Calculated properties

Q: What does DFT-r2SCAN give for CsCm(SeO₄)₂ (P3̄, no. 147)?
A: The average volume of cesium atoms by Bader partitioning is 37.8 Å^3, the average QTAIM atomic volume of Cm is 18.0 Å^3, the average volume of selenium atoms by Bader partitioning is 8.6 Å^3 and the average volume of oxygen atoms by Bader partitioning is 18.8 Å^3.

Task: estimate the DFT-r2SCAN result for CuMnTi₂ (P4/mmm, no. 123).
Answer: ωp 4.36 eV, rms band velocity at the Fermi level 3.31 ×10⁵ m/s, λ × ρ0 9.11 ×10⁻¹⁶ Ω m², smallest intraband plasma frequency 4.14 eV, ωp,max 4.77 eV and resistivity scaling figure of merit ρλ for the best axis 7.86 ×10⁻¹⁶ Ω m²

Task: estimate the OFR2 result for Cu₄La₂NiPt (Pm, no. 6) (1 + 1 superlattice).
Answer: density of states within about 0.4 eV of the Fermi energy 0.524 states/eV per atom

Task: estimate the r2SCAN+rVV10 result for Pt2SbTe (R3m).
Answer: incompressibility 73 GPa

Task: estimate the r2SCAN+U result for CaNiP2O7 (P-1).
Answer: hole effective mass at 49° from the c* axis 6.9 m_0 and effective hole mass along a direction 27 degrees from the crystallographic b axis 30 m_0

Q: What does phonons alone in PBEsol, at 300 K give for P₄Sc₅Se (I4/m, no. 87)?
A: The electron mean free path λ (300 K) is 17.9 nm.

Q: What does DFT-r2SCAN give for Ag₂P₂Si (I4̄2d, no. 122)?
A: The Frohlich constant for electrons is 0.088, the polaron binding energy for electrons is 3.5 meV, the conduction-band polaron mass is 0.19 m_0, the dimensionless Fröhlich hole–phonon coupling constant is 0.102, the polaron binding energy Ep (holes) is 4.0 meV and the effective mass of the hole polaron is 0.26 m_0.

Task: estimate the DFT-r2SCAN result for melt-quenched amorphous Fe₀.₅₈B₀.₂₄Co₀.₁₈ (remark: a learned potential made the glass).
Answer: isochoric specific heat capacity from harmonic phonons at 500 K 0.512 J/(g K) and isochoric specific heat capacity from harmonic phonons at 600 K 0.522 J/(g K)

Task: estimate the DFT-r2SCAN result for FO₈PaS₂ (P3̄m1, no. 164).
Answer: average volume of protactinium atoms by Bader partitioning 15.1 Å^3, average volume of sulfur atoms by Bader partitioning 3.3 Å^3, average volume of oxygen atoms by Bader partitioning 13.9 Å^3 and average volume of fluorine atoms by Bader partitioning 12.6 Å^3

Q: What does optB86b-vdW give for AgC₂Na (P4/mmm, no. 123)?
A: The electron effective mass is 0.36 m_0.

Task: estimate the DFT-HSE06 result for FeCo4Ge3 (P4/mmm).
Answer: magnetization M 1.04 μ_B/atom

Task: estimate the DFT-r2SCAN result for CrRu₅Sc₆ (Cmmm, no. 65).
Answer: ωp 4.44 eV, rms band velocity at the Fermi level 4.85 ×10⁵ m/s, λ × ρ0 13.1 ×10⁻¹⁶ Ω m², smallest intraband plasma frequency 4.33 eV, ωp,max 4.64 eV and resistivity scaling figure of merit ρλ for the best axis 12.2 ×10⁻¹⁶ Ω m²